Crystal, Space group, Method, Result
lithium aluminium oxide, P3m1, r2SCAN meta-GGA, unit cell volume 40.26 Å³; number of formula units Z 1
BaFe2Al9, P6/mmm, r2SCAN meta-GGA, unit cell volume (12 atoms) 217.0 Å³
HgZn3TeSe3, Pm, AM05, unit cell volume 203.8 Å³; number of atoms in the cell 8; volume per atom 25.47 Å³
diarsenic triselenide, C2/m, PBE+D3(BJ), unit cell volume 455.5 Å³; number of atoms in the cell 20
ZnO, P42/mnm, MS-B86bl, unit cell volume 102.7 Å³; number of formula units Z 4; volume per atom 12.83 Å³
Sc5SeO4, R-3m, MACE-MPA-0 (machine-learned potential), unit cell volume (hexagonal axes) 385.3 Å³; number of formula units Z 3
ScTiBe4, F-43m, DFT (PBE), unit cell volume (24 atoms) 287.3 Å³
magnesium silicon diphosphide, R-3m, DFT (PBE), "unit cell volume (hexagonal axes, Z = 3) 203.9 Å³"